DFT results

We ran r2SCAN+rVV10 on RhS₆Te₂ (space group C2/m) and found that its bulk modulus B is 34 GPa.
We ran r²SCAN on Fe2Co5 (space group R-3m) (remark: metallic, and in good metals electrons carry most of the heat) and found that its ratio of bulk to shear moduli (K/G) is 1.88, its longitudinal acoustic velocity is 6.33 km/s, its transverse speed of sound is 3.53 km/s, its average sound velocity is 3.93 km/s, its T_Debye is 523 K and its minimum lattice thermal conductivity κ_min is 1.5 W/(m K).
We ran r2SCAN+rVV10 on BaOSb₂Sc₂ (space group P4/mmm) and found that its Drude plasma frequency is 1.92 eV, its RMS Fermi velocity is 4.87 ×10⁵ m/s, its resistivity–mean free path product (ρλ) is 68.4 ×10⁻¹⁶ Ω m², its minimum plasma energy ħω_p is 1.47 eV, its largest principal plasma frequency is 2.59 eV and its ρλ along the most favorable axis is 46.5 ×10⁻¹⁶ Ω m².
When the (010) surface of Ca₂Nb₂O₇ (space group Cmc2₁) (O-terminated, with Ca and O beneath, from the bulk band edges) is calculated with r²SCAN, the surface ionization potential is 6.97 eV.